{"formula": "orthorhombic MgB2C6", "sg": "Cmce, no. 64", "xc": "r²SCAN", "ΔH_f [eV atom⁻¹]": -0.04}
{"formula": "trigonal ZrAl2BaO6", "sg": "P-3m1, no. 164", "xc": "r2SCAN+rVV10", "ΔH_f [eV atom⁻¹]": -3.14}
{"formula": "trigonal Au3RbSe2", "sg": "P-3m1, no. 164", "xc": "PBEsol", "ΔH_f [eV atom⁻¹]": -0.37}
{"formula": "triclinic AuRh4Mn", "sg": "P-1, no. 2", "xc": "PBEsol", "ΔH_f [eV atom⁻¹]": 0.03}
{"formula": "rhombohedral Sr4Se3S", "sg": "R-3m, no. 166", "xc": "r²SCAN", "ΔH_f [eV atom⁻¹]": -2.39}
{"formula": "tetragonal SnAg8", "sg": "I4/mmm, no. 139", "xc": "LDA", "remark": "doubtful: it includes the strain energy of another functional's geometry", "ΔH_f [eV atom⁻¹]": 0.02}
{"formula": "orthorhombic perovskite MnNaF3", "xc": "vdW-DF2", "ΔH_f [eV atom⁻¹]": -2.84}
{"formula": "trigonal Al3Cu5Pt4", "sg": "P3m1, no. 156", "xc": "LDA", "remark": "doubtful: it includes the strain energy of another functional's geometry", "ΔH_f [eV atom⁻¹]": -0.47}